DFT results

Q: What does r²SCAN give for Ni₇Tc [Fm-3m, #225]?
A: The unit cell volume is 356.5 Å³, the number of formula units Z is 4 and the volume per atom is 11.14 Å³.